First-principles data

Calculations on FeNbO4 in C2/m with r2SCAN+U yield a theoretical density of 4.60 g/cc and a decomposition energy (negative if stable) of -17 meV atom⁻¹.
With r2SCAN+rVV10, we obtain for LaCu4PO in P-3m1 a theoretical density of 7.33 g/cc, a decomposition energy (negative if stable) of 36 meV atom⁻¹, an energy of cohesion of 4.99 eV per atom and a total DOS at the Fermi energy of 0.29 per eV per atom.